Calculated properties

Calculations on CuC10N2H8Br4 (space group P-1) with r2SCAN+rVV10 yield a saturation magnetisation μ_0M_s of 0.034 T. Calculations on triclinic MgLaN$_{3}$ (space group P$\bar{1}$) with r2SCAN yield a spectral width of the hyperbolic regime of 1.18 eV and an absorptive part ε$_{2}$ of the interband dielectric function averaged from 800 to 2500 nm of 9.9. With r2SCAN+rVV10, we obtain for rhombohedral BiCsSeS (space group R3m) an effective mass of electrons in the (001) plane of 0.17 m_0 and an effective electron mass in the c direction of 1.0 m_0. Calculations on the (110) surface of monoclinic AuPtCa$_{2}$ (space group P2$_{1}$/m) (10.2 Å film) with SCAN+rVV10 yield a D(E) averaged from about 0.2 eV below to about 0.2 eV above E$_{F}$ of 0.361 states/eV per atom. Calculations on monoclinic Sn$_{2}$Pd$_{2}$Sr (space group P2$_{1}$/m) with r2SCAN yield a density of states at the Fermi energy of 0.48 per eV per atom. Calculations on orthorhombic SnMg$_{2}$O$_{4}$ (space group Pbam) with r2SCAN yield an rms vibrational amplitude of Mg in the a direction at 298 K of 0.064 Å, an rms displacement u$_{rms}$ of Mg along [010] at T = 298 K of 0.080 Å, an rms displacement of Mg along c at 298 K of 0.082 Å, an rms vibrational amplitude of Sn in the a direction at 298 K of 0.062 Å, an rms displacement u$_{rms}$ of Sn along [010] at T = 298 K of 0.052 Å and an rms displacement of Sn along c at 298 K of 0.049 Å. With r2SCAN, we obtain for orthorhombic SnCuCa (space group Imm2) a modulus of rigidity of 38 GPa and an elastic modulus of 94 GPa. Measurements on NiTiO3 (trigonal, R-3) find an ordered moment of 2.2 μB (for Ni, 4.2 K). Calculations on NiTiO3 (space group R-3) (R-3 order with 62% unlike pairs) with HSE06 (remark: not the ground state) yield a largest on-site spin moment of 1.707 μ_B. Calculations on wurtzite CdSe (space group P6$_{3}$mc) (-2% biaxial strain in the (10-10) plane) with LDA yield a lowest ω$_{opt}$(Γ) (< 0 if imaginary) of 29.39 cm^-1. With r2SCAN, we obtain for orthorhombic AlSc$_{3}$Si$_{2}$ (space group Immm) a V/N of 18.8 A^3/atom. Calculations on monoclinic HgMg$_{2}$Se$_{3}$ (space group Cc) with r2SCAN+rVV10 yield an E$_{f}$ of -1.03 eV atom⁻¹. In the lab, GaP (F-43m) shows a band gap of 2.27 eV (zincblende, 300 K, indirect). With HSE06, we obtain for GaP a theoretical band-gap energy of 2.26 eV. With r2SCAN, we obtain for trigonal K$_{2}$ZrAs$_{2}$O$_{8}$ (space group P$\bar{3}$) a main component V$_{zz}$ of the EFG tensor at K of -2.47 ×10²¹ V/m², an EFG asymmetry (K) of 0.00, a K quadrupolar coupling constant C$_{Q}$ (absolute value) of 3.60 MHz, a highest NQR transition frequency for K of 1.80 MHz, a main component V$_{zz}$ of the EFG tensor at Zr of -0.79 ×10²¹ V/m² and an EFG asymmetry (Zr) of 0.00. With r2SCAN, we obtain for monoclinic Sc$_{4}$BBr$_{3}$Cl$_{2}$ (space group C2/m) a plasma frequency ω$_{p}$ of 1.99 eV, a Fermi velocity v$_{F}$ (rms) of 2.83 ×10⁵ m/s, an interconnect figure of merit ρλ of 37.7 ×10⁻¹⁶ Ω m², an ω$_{p}$,min of 0.62 eV, a largest principal plasma frequency of 3.26 eV and a ρ$_{0λ}$ along the best axis of 14.5 ×10⁻¹⁶ Ω m². With r2SCAN+rVV10, we obtain for monoclinic ZnCaTlBr$_{5}$ (space group C2/c) a distance to the convex hull of 34 meV per atom, a crystal binding energy relative to isolated atoms of 3.17 eV atom⁻¹, a mass density of 4.49 g/cm^3 and a ΔE$_{f}$ with SOC of -1.435 eV atom⁻¹. Calculations on cubic NiCuV$_{6}$ (space group Pm$\bar{3}$) with HSE12 yield a theoretical band-gap energy of 0.00 eV. Calculations on N_O in palladium iodate (space group Pbca, orthorhombic) (8c site (0.12, 0.68, 0.61), in equilibrium with the host's decomposition products) with r2SCAN+rVV10 with HSE06 band edges yield a formation energy E$_{f}$ of the defect with charge -1 for a Fermi level at the top of the valence band of 5.67 eV. Calculations on a pair made of a F-for-S substitution and a vacant S site (F$_\text{S}$–Va$_\text{S}$) in 2H-MoS$_{2}$ with r2SCAN yield a pairing energy for (F$_\text{S}$-Va$_\text{S}$)$^{×}$ from F$_\text{S}^{×}$ + Va$_\text{S}^{×}$ (isolated defects minus complex) of 0.31 eV and a pairing energy for (F$_\text{S}$-Va$_\text{S}$)′ from F$_\text{S}^{×}$ + Va$_\text{S}$′ (isolated defects minus complex) of 0.19 eV. Calculations on K2TiF6 (space group P6_3mc) with r2SCAN yield a ν of the strongest IR band of 564 cm^-1, an integrated intensity of the strongest infrared absorption band of 1405 km/mol, a sum of IR intensities of 2669 km/mol and a frequency of the highest polar LO mode of 671 cm^-1. Calculations on tetragonal Au$_{5}$Sb (space group P4/mmm) with r2SCAN yield an orbital-resolved DOS at E$_{F}$ for Au 5d (eV⁻¹ per Au atom) of 0.072, an orbital-resolved DOS at E$_{F}$ for Sb 5s (eV⁻¹ per Sb atom) of 0.035 and an orbital-resolved DOS at E$_{F}$ for Sb 5p (eV⁻¹ per Sb atom) of 0.41. Calculations on trigonal MnNaRbCl$_{6}$ (space group P312) with r2SCAN+U+rVV10 yield an energy separation between the spin-up and spin-down valence band maxima of 0.00 eV and an opposite-spin conduction band edge above the CBM of 1.73 eV. Calculations on orthorhombic HfLa$_{3}$N$_{4}$ (space group Cmmm) with r2SCAN yield a plasma frequency ω$_{p}$ of 4.03 eV, a Fermi velocity v$_{F}$ (rms) of 7.30 ×10⁵ m/s, an interconnect figure of merit ρλ of 22.1 ×10⁻¹⁶ Ω m², an ω$_{p}$,min of 3.80 eV, a largest principal plasma frequency of 4.18 eV and a ρ$_{0λ}$ along the best axis of 21.3 ×10⁻¹⁶ Ω m². Calculations on orthorhombic AuNa$_{2}$Sb (space group Cmcm) with r2SCAN + spin-orbit coupling (remark: The undoped crystal's own electrons and holes change the coefficient by 10 μV/K or more up to 10¹⁹ per cm³ at 600 K and up to 10¹⁹ at 900 K, and the second set's often at heavier doping and lower temperature too. Those values, of which some even have their sign reversed, hang on the gap, and on giving electrons and holes the same relaxation time. r2SCAN usually makes a gap too narrow. HSE06 gives these bands a gap of 0.53 eV) yield a σ$_{cc}$/τ at zero doping and T = 300 K of 0.0041 ×10¹⁸ per Ω m s, a σ$_{cc}$/τ at zero doping and T = 600 K of 0.52 ×10¹⁸ per Ω m s and a σ$_{cc}$/τ at zero doping and T = 900 K of 3.2 ×10¹⁸ per Ω m s. With HSE06, we obtain for a vacant F site (Va$_\text{F}$) in tetragonal Mg$_{2}$CaSrF$_{8}$ (space group I$\bar{4}$) (remark: further charges may be stable; From another starting structure this defect rearranged the whole cell, so a lower form exists, its energies are upper limits, and its levels may be wrong) a charge-state transition level (−1/+1) referenced to the VBM of 7.66 eV and a charge-state transition level (−1/+1) under the CBM of 1.49 eV. Calculations on hexagonal Fe$_{6}$Si$_{2}$B (space group P$\bar{6}$2m) with r2SCAN yield an E$_{f}$ of -0.27 eV atom⁻¹. Calculations on cubic perovskite NiKF$_{3}$ with r2SCAN+D3 yield a C33 of 178 GPa, a C44 of 39.4 GPa and a C66 of 39.4 GPa. With r2SCAN with HSE06 band edges, we obtain for a vacant Mg site (Va$_\text{Mg}$) in tetragonal Zn$_{3}$Mg$_{2}$SeS$_{4}$ (space group I$\bar{4}$m2) (in the growth that favours it most) (remark: further charges may be stable) a formation energy with the Fermi level at midgap of 1.41 eV. With r2SCAN, we obtain for monoclinic ScGe (space group P2$_{1}$/m) a V/N of 19.1 A^3/atom. Calculations on orthorhombic Au$_{4}$Ca$_{4}$Ba$_{3}$ (space group Immm) with r2SCAN yield an orbital-resolved DOS at E$_{F}$ for Ba 5d (eV⁻¹ per Ba atom) of 1.21, an orbital-resolved DOS at E$_{F}$ for Ca 3d (eV⁻¹ per Ca atom) of 0.48 and an orbital-resolved DOS at E$_{F}$ for Au 5d (eV⁻¹ per Au atom) of 0.041. With r2SCAN, we obtain for orthorhombic SnRuSc (space group Cmcm) an orbital-resolved DOS at E$_{F}$ for Sc 3d (eV⁻¹ per Sc atom) of 0.52, an orbital-resolved DOS at E$_{F}$ for Ru 4d (eV⁻¹ per Ru atom) of 0.52, an orbital-resolved DOS at E$_{F}$ for Sn 5s (eV⁻¹ per Sn atom) of 0.031 and an orbital-resolved DOS at E$_{F}$ for Sn 5p (eV⁻¹ per Sn atom) of 0.35. With HSE06, we obtain for YZr2Co2NiSb3 (space group P3m1) a theoretical direct gap E$_{g}$^dir of 1.22 eV. With r2SCAN+rVV10 with HSE06 band edges, we obtain for Pm-3m Ca3PN(110) on Aea2 Si2CN4(100) a VBO (film − the substrate) of 2.89 eV and a CBO (film − the substrate) of -1.26 eV.